Computed values

Formula; Symmetry; System; Functional; Remark; Result
SrEu2V2O8; R-3m; -; HSE06; -; calculated bandgap energy 1.68 eV
I3Sc; P6_3/m, no. 176; started as P63; PET-OMAD-S+D3(BJ) (machine-learned potential); -; energy per atom referenced to the P63/m structure 0.00 meV per atom
AgCuHfIn; F-43m, no. 216; -; PET-MAD-S 1.6 (machine-learned potential); without LO-TO splitting; maximum zone-center phonon frequency (no LO-TO splitting) 158 cm-1
AgHgLi3; C2/c, no. 15; -; r2SCAN; -; "NN Li–Hg separation 2.77 angstrom; NN Li–Ag separation 2.78 angstrom"